Calculations on Hf1 N11 Y8 [P4mm, #99] with DFT-r2SCAN yield an enthalpy of formation of -1.7 eV atom⁻¹.